With PBEsol+DMFT, we obtain for IrCo3Ni3 [R3m] a γel of 89.74 mJ/(mol K²).
With PBEsol+DMFT, we obtain for karelianite (divanadium trioxide) (V2O3) (+1% uniaxial strain parallel to [11-20]) a γel of 76.35 mJ/(mol K²).